Computed values

| compound | space group | method | remark | result |
|---|---|---|---|---|
| cubic TiNiCo6 intermetallic | Fm-3m | DFT (PBEsol) | - | volume of the unit cell (32 atoms) 346.2 Å³; volume per atom 10.82 Å³ |
| cubic NbV intermetallic | Pm-3m | r2SCAN meta-GGA | - | volume of the unit cell (Z = 1) 31.71 Å³ |
| trigonal tungsten molybdenum bromide (WMoBr6) | P-31m | r²SCAN+U+rVV10 | - | volume of the unit cell (8 atoms) 238.1 Å³ |
| orthorhombic Nb2Au intermetallic | Fmmm | PET-OMat-S (machine-learned potential) | - | volume of the unit cell (Z = 4) 215.2 Å³ |
| tetragonal tungsten titanium oxide (WTiO4) | P-421m | CHGNet 0.3.0 (machine-learned potential) | doubtful: it relaxed to a cell whose proportions differ from the given one's by over 8% | volume of the unit cell (Z = 2) 138.4 Å³ |
| defect chalcopyrite HgAl2S4 | - | r²SCAN+rVV10 | - | volume of the unit cell 312.3 Å³; number of formula units Z 2; volume per atom 22.31 Å³ |
| monoclinic strontium cadmium ruthenium oxide (Sr2CdRuO6) | C2/m | r2SCAN meta-GGA | - | volume of the unit cell (Z = 2) 268.6 Å³ |
| cubic Pt2CuZn intermetallic | Fm-3m | DFT (PBEsol) | - | volume of the unit cell (Z = 4) 216.3 Å³; volume per atom 13.52 Å³ |
| tetragonal YCo2SiAs | I4mm | SevenNet-l3i5 (machine-learned potential) | - | volume of the unit cell (Z = 2) 152.7 Å³ |
| NiAs-type chromium(II) telluride | - | MACE-MPA-0 (machine-learned potential) | - | volume of the unit cell 93.31 Å³; number of atoms in the cell 4 |
| K2PdS2 | Pbam | HSE06 hybrid DFT | - | volume of the unit cell (10 atoms) 246.7 Å³ |
| monoclinic Ti3Rh6Fe2Co intermetallic | C2/m | DFT (PBEsol) | - | volume of the unit cell (24 atoms) 314.3 Å³ |
| tetragonal francium sodium lithium selenide (Fr2NaLiSe2) | P-4m2 | r2SCAN meta-GGA | - | volume of the unit cell 197.0 Å³; number of formula units Z 1; volume per atom 32.83 Å³ |
| Ra3BiN | Pm-3m | r²SCAN+rVV10 | - | volume of the unit cell (Z = 1) 184.5 Å³ |
| cubic Co7Ga intermetallic | Fm-3m | r2SCAN meta-GGA | - | volume of the unit cell (32 atoms) 357.8 Å³ |
| tellurium-I | - | rVV10 | - | volume of the unit cell (3 atoms) 107.0 Å³; volume per atom 35.65 Å³ |